First-principles data

C13H14N4OS (space group P2_1) / r²SCAN+rVV10 / magnitude of CQ(S): 26.5 MHz / max. NQR freq. (S): 13.7 MHz